First-principles data

Cu3Au-type TiZn3; DFT-PBEsol; conventional cell volume: 57.25 Å³; number of formula units Z: 1
ScVB4 (Cmmm, orthorhombic); DFT-r2SCAN; conventional cell volume: 220.1 Å³; number of formula units Z: 4; volume per atom: 9.170 Å³
ScTi3Co4Ni4 (Cm, monoclinic); SevenNet-l3i5 (machine-learned potential); conventional cell volume (Z = 2): 301.7 Å³
CaEuAgSi3 (Fmmm); DFT-r2SCAN; conventional cell volume: 1048 Å³; number of atoms in the cell: 48
Al4PAs2Sb (P3m1, trigonal); DFT-PBEsol; conventional cell volume: 189.3 Å³; number of atoms in the cell: 8
MgGa2Sb2 (R-3m, rhombohedral); DFT (LDA); conventional cell volume (hexagonal axes): 376.2 Å³; number of formula units Z: 3
YPdAl3 (P21/m, monoclinic); DFT-r2SCAN; conventional cell volume: 186.7 Å³; number of atoms in the cell: 10; volume per atom: 18.67 Å³
WSi (P4/nmm); WC; conventional cell volume: 56.20 Å³; number of formula units Z: 2
PtNiCuAl (Pmmm, orthorhombic); DFT (LDA); conventional cell volume: 48.44 Å³; number of formula units Z: 1; volume per atom: 12.11 Å³
Sn6S5Se (Amm2); DFT (LDA); conventional cell volume (Z = 2): 552.7 Å³
TlKF2 (R-3m); PBEsol+D3(BJ); conventional cell volume (hexagonal axes): 228.9 Å³; number of formula units Z: 3
C18H10Cl2N2O4 (P21/c, monoclinic); optPBE-vdW; conventional cell volume: 752.3 Å³; number of formula units Z: 2; volume per atom: 10.45 Å³
Rb3GaF6 (Fm-3m); DFT-r2SCAN; conventional cell volume (Z = 4): 731.2 Å³; volume per atom: 18.28 Å³
Y3TlZnP4 (P-43m, cubic); PET-OMAD-S (machine-learned potential); conventional cell volume (9 atoms): 260.9 Å³
Mg2NbO2F3 (Pm, monoclinic); DFT-r2SCAN; conventional cell volume (Z = 2): 184.8 Å³
Y2NiCuC2 (I4/mmm, tetragonal); DFT-PBEsol; conventional cell volume: 181.9 Å³; number of atoms in the cell: 12; volume per atom: 15.16 Å³
Y3ScGeBiTe2 (Pm, monoclinic); HSE03; conventional cell volume (8 atoms): 223.8 Å³
In2O3 (C2/m, monoclinic); DFT-PBEsol; conventional cell volume: 264.6 Å³; number of formula units Z: 4; volume per atom: 13.23 Å³
Cs2CoPdF6 (R-3m, rhombohedral); r2SCAN+U; conventional cell volume (hexagonal axes): 1022 Å³; number of atoms in the cell: 60
ZrSnCl8 (P2, monoclinic); PBE+D3(BJ); conventional cell volume (10 atoms): 275.3 Å³
Sc8Zr2ZnHg (I4/mmm, tetragonal); DFT-HSE06; conventional cell volume: 561.4 Å³; number of formula units Z: 2
VCoB8 (P2/m); DFT-r2SCAN; conventional cell volume: 74.30 Å³; number of atoms in the cell: 10
ScAs3Se6 (Pmn21, orthorhombic); r2SCAN+rVV10; conventional cell volume (20 atoms): 507.2 Å³
LaThAu (Pnma); r2SCAN+rVV10; conventional cell volume: 350.6 Å³; number of formula units Z: 4; volume per atom: 29.22 Å³